First-principles data

Co2Ni3Si10 (space group I4/mmm)
functional: WC
cell volume: 385.9 Å³
number of atoms in the cell: 30

TiTaSi4 (space group F222)
functional: DFT (PBEsol)
cell volume V: 337.6 Å³
number of atoms in the cell: 24